{"formula": "Na3AuS2", "sg": "R-3c", "xc": "r²SCAN+D4", "formation energy per atom [eV atom⁻¹]": -1.08}
{"formula": "LaYRu2Si2", "sg": "P4mm", "xc": "PBEsol", "formation energy per atom [eV atom⁻¹]": -0.82}